According to SOGGA, NbRu7 (space group Fm-3m) (remark: doubtful) has a DOS near E_F (about ±0.2 eV) of 0.900 states/eV per atom.
At the AM05 level, ZrTiN2 (space group P-3m1) shows a DOS near E_F (about ±0.2 eV) of 0.334 states/eV per atom.
According to r2SCAN meta-GGA, C11b Ti2Pd (-4.5% (100) biaxial strain, out-of-plane dimension fixed) has a DOS near E_F (about ±0.2 eV) of 0.572 states/eV per atom, an average Fermi velocity of 4.454 10⁵ m/s, an energy relative to the unstrained structure of 76.22 meV/atom and a ⟨σ_∥⟩ (tension positive) of -18.85 GPa.
At the r2SCAN meta-GGA level, WTi4 intermetallic (space group No. 12) shows a DOS near E_F (about ±0.2 eV) of 1.353 states/eV per atom.